Task: estimate the r2SCAN+rVV10 result for hexagonal Cu<sub>2</sub>Pd<sub>3</sub>Sr (20-21) [P6/mmm, #191].
Answer: work function 3.9 eV

Q: What does r²SCAN give for orthorhombic SnPd<sub>4</sub>Sb [Pnma, #62]?
A: The states at the Fermi level is 0.25 per eV per atom.